Computed values

* Cr1 Mo1 [Cmmm]: PET-OMat-S (machine-learned potential) cell volume V (Z = 2) 55.28 Å³, volume per atom 13.82 Å³
* Ni4 O15 Sr8 [Pmmm]: r2SCAN unit cell volume (27 atoms) 354.2 Å³